Calculations on SnIn<sub>6</sub>Sr<sub>2</sub> in P-3m1 with DFT-HSE06 yield a volume of the conventional unit cell (Z = 1) of 260.4 Å³.

Calculations on Al2S2Se in C2/m with HSE06+D3(BJ) yield a volume of the conventional unit cell (20 atoms) of 400.5 Å³.

With DFT (LDA), we obtain for rhombohedral Sb2Te3 in R-3m a volume of the conventional unit cell (hexagonal axes) of 472.5 Å³, a number of formula units Z of 3 and a volume per atom of 31.50 Å³.

Calculations on RbCs<sub>3</sub>Si<sub>4</sub> in Cc with DFT-r2SCAN yield a volume of the conventional unit cell of 1234 Å³ and a number of formula units Z of 4.